First-principles data

With mBEEF, we obtain for NbW3 in #71 a volume of the unit cell (8 atoms) of 126.8 Å³.

Calculations on BaGeTeO6 in #188 with r²SCAN yield a volume of the unit cell (18 atoms) of 263.7 Å³.

Calculations on Ag15Cd4O20 in #83 with r²SCAN yield a volume of the unit cell (39 atoms) of 501.1 Å³.

Calculations on hexagonal-diamond germanium in #194 with Tersoff (force field) yield a volume of the unit cell of 90.51 Å³, a number of atoms in the cell of 4 and a volume per atom of 22.63 Å³.

Calculations on Au6InSn in #123 with LDA yield a volume of the unit cell of 143.1 Å³, a number of atoms in the cell of 8 and a volume per atom of 17.89 Å³.

With PET-OMat-S+D3(BJ) (machine-learned potential), we obtain for NaAcPb2S4 in #69 a volume of the unit cell (32 atoms) of 824.9 Å³.

Calculations on Co3Fe9O16 in #3 with r²SCAN+U yield a volume of the unit cell (28 atoms) of 297.9 Å³.

With r²SCAN+rVV10, we obtain for MgHgTeSe in #160 a volume of the unit cell (hexagonal axes) of 365.8 Å³ and a number of atoms in the cell of 12.

With PBEsol, we obtain for Cu2HPS4 in #1 a volume of the unit cell of 129.5 Å³ and a number of formula units Z of 1.

With B3LYP, we obtain for In4AlAs2Sb3 in Cm a volume of the unit cell (20 atoms) of 649.6 Å³ and a volume per atom of 32.48 Å³.

With r²SCAN+D3(BJ), we obtain for Sr4SeSI4 in #12 a volume of the unit cell of 759.5 Å³, a number of atoms in the cell of 20 and a volume per atom of 37.98 Å³.

With HSE06, we obtain for K2Sb2SSe3 in P1 a volume of the unit cell of 267.3 Å³ and a number of atoms in the cell of 8.

With PET-OMAD-S (machine-learned potential), we obtain for Sc4YN5 in #166 a volume of the unit cell (hexagonal axes, Z = 3) of 352.5 Å³.

Calculations on CuSn3As5 in #15 with r²SCAN+rVV10 yield a volume of the unit cell (144 atoms) of 3861 Å³.

With PBE, we obtain for LiAgF2 in #31 a volume of the unit cell of 108.3 Å³, a number of atoms in the cell of 8 and a volume per atom of 13.53 Å³.

With PBE, we obtain for Ga7NSb6 in #160 a volume of the unit cell (hexagonal axes, 42 atoms) of 1154 Å³.

Calculations on Cr2NiCu in #123 with r²SCAN yield a volume of the unit cell (4 atoms) of 48.18 Å³ and a volume per atom of 12.05 Å³.

Calculations on wurtzite aluminum phosphide in #186 with RPBE+D3 yield a volume of the unit cell (Z = 2) of 82.31 Å³ and a volume per atom of 20.58 Å³.

Calculations on Sb2S3 in R-3m with PET-MAD-S 1.6+D3(BJ) (machine-learned potential) yield a volume of the unit cell (hexagonal axes, 15 atoms) of 360.4 Å³.

With r²SCAN, we obtain for MnRh3Ga2 in #164 a volume of the unit cell of 81.84 Å³, a number of atoms in the cell of 6 and a volume per atom of 13.64 Å³.

With SevenNet-l3i5+D3(BJ) (machine-learned potential), we obtain for La4SOSe4 in Amm2 a volume of the unit cell of 514.3 Å³, a number of formula units Z of 2 and a volume per atom of 25.72 Å³.

With PBEsol, we obtain for BaPb4Te5 in #71 a volume of the unit cell of 702.9 Å³ and a number of atoms in the cell of 20.

Calculations on NaGaSnS4 in #82 with mBEEF yield a volume of the unit cell of 372.3 Å³ and a number of atoms in the cell of 14.

With r²SCAN+D3(BJ)-ATM, we obtain for ZrGeO4 (zirconium germanate) in #13 a volume of the unit cell of 146.6 Å³ and a number of atoms in the cell of 12.

With rVV10, we obtain for WSSe in #12 a volume of the unit cell (12 atoms) of 239.3 Å³.

With r²SCAN+D3, we obtain for tetragonal scheelite BVO a volume of the unit cell (24 atoms) of 301.9 Å³.

Calculations on Ba2TiMnO6 in #123 with RPBE (remark: not the ground state) yield a volume of the unit cell of 130.6 Å³ and a number of formula units Z of 1.

Calculations on Ba8Bi4O3 in #139 with r²SCAN+rVV10 yield a volume of the unit cell (Z = 2) of 1049 Å³.

With r²SCAN, we obtain for Cs3In2F9 in #164 a volume of the unit cell (14 atoms) of 276.2 Å³ and a volume per atom of 19.73 Å³.

Calculations on PtNiGeSi in #4 with PBEsol yield a volume of the unit cell of 110.6 Å³ and a number of formula units Z of 2.

With r²SCAN+rVV10, we obtain for CuC5 in #164 a volume of the unit cell (Z = 8) of 443.5 Å³.

With LDA, we obtain for Na3Mg2BiO6 in #12 a volume of the unit cell (24 atoms) of 268.8 Å³ and a volume per atom of 11.20 Å³.